Simulation summary

NbWSSe3 (Pmn21) | OFR2 | D(E) averaged from about 0.4 eV below to about 0.4 eV above EF 0.427 states/eV per atom
Cd(CH4N2S)2(SCN)2·2H2O (P-1, triclinic), substitutional F on the O site (F_O), μi fixed by the host's decomposition phases | r²SCAN+rVV10 with HSE06 band edges | E_form (EF at midgap) 2.01 eV
ZnAlAsSe (R3m, rhombohedral), Al-on-Zn antisite (Al_Zn), growth conditions giving the lowest defect formation energy | r²SCAN with HSE06 band edges | energy of formation for net charge +1 with the electron chemical potential at the VBM -1.10 eV | energy of formation for net charge 0 with the electron chemical potential at the VBM 1.30 eV | energy of formation for net charge -1 with the electron chemical potential at the VBM 4.00 eV
AuGaSe2 (I-42d, tetragonal) | rev-vdW-DF2 | ΔEf -0.28 eV per atom